DFT results

formula, space group, method, remark, result
ZrZnIn, No. 194, r2SCAN+rVV10, -, volume of the conventional unit cell (Z = 2) 114.7 Å³
Pb4SnS2Se3, No. 166, HSE06, -, "cell volume V (hexagonal axes, Z = 3) 834.5 Å³"
Al4SnGeTe2, No. 82, BEEF-vdW, -, unit-cell volume (16 atoms) 474.7 Å³
PbZn4SnO4, No. 1, r2SCAN+rVV10, -, unit cell volume (20 atoms) 306.0 Å³
SmCuO2, R-3m, r2SCAN, -, volume of the unit cell (hexagonal axes) 197.6 Å³; number of formula units Z 3; volume per atom 16.47 Å³
Ti3Nb3Ge2Si, No. 189, PBEsol, -, unit cell volume (9 atoms) 142.9 Å³
VZr, Pm-3m, PBE, not the ground state, volume of the unit cell (Z = 1) 37.37 Å³
In4PNSb2, No. 38, r2SCAN, -, unit-cell volume 432.7 Å³; number of formula units Z 2
YPb2, No. 63, PET-MAD-S 1.6 (machine-learned potential), -, unit-cell volume 344.4 Å³; number of formula units Z 4
Ag2ZnSnS4, Pmn21, SevenNet-0 (machine-learned potential), -, volume of the unit cell 380.2 Å³; number of formula units Z 2
Y3AgZn2, No. 164, HSE12s, -, cell volume V 142.9 Å³; number of atoms in the cell 6
BaSrCl4, P4/mmm, GAM, -, unit cell volume 190.1 Å³; number of atoms in the cell 6
SiO2, No. 12, r2SCAN, -, cell volume V 146.9 Å³; number of formula units Z 6
V4Fe5Ga, P4/mmm, WC, -, conventional cell volume 115.9 Å³; number of formula units Z 1; volume per atom 11.59 Å³
half-Heusler LuPtSb, -, r2SCAN+rVV10, -, unit cell volume (Z = 4) 270.4 Å³
Sc2LiAgS4, Ima2, r2SCAN, -, cell volume V (Z = 4) 603.1 Å³; volume per atom 18.85 Å³